Simulation summary

Compound	Space group	Functional	Remark	Result
orthorhombic SiSe2(010) with a cubic ScS(100) overlayer	-	r2SCAN+rVV10	this method failed a lab check: work of separation	work of separation 0.38 J/m²
cubic CaTe(100)/monoclinic ScNbO4(010) interface	-	r2SCAN+rVV10 with HSE06 band edges	-	valence offset (film less substrate) 3.79 eV; conduction offset (film less substrate) 0.68 eV
CaY2PdO6	P21/c	r2SCAN meta-GGA	has imaginary modes	most imaginary phonon frequency -70 cm-1; highest phonon frequency 689 cm-1; highest longitudinal phonon frequency at gamma 689 cm-1
Ni9LaSi2	No. 141	r2SCAN meta-GGA	-	width of hyperbolic range 0.00 eV; mean interband ε2 from 800 to 2500 nm 58